DFT results

## Sc2TaWC4 in #10
r2SCAN results
free-carrier plasma energy without interband screening: 4.91 eV
lowest bare plasma energy over all polarisations: 4.67 eV
lowest plasmon energy: 22.17 eV
opaque-surface solar absorptance α_sol: 52 %
T_lum (film thickness 10 nm): 29 %
hyperbolic window width: 0.00 eV

## Sr3Cu9Si2 in #71
r2SCAN results
free-carrier plasma energy without interband screening: 4.30 eV
lowest bare plasma energy over all polarisations: 2.46 eV
lowest plasmon energy: 11.86 eV
LSPR quality factor −ε′/ε″ (λ = 633 nm): 0.47
opaque-surface solar absorptance α_sol: 40 %
T_lum (film thickness 10 nm): 37 %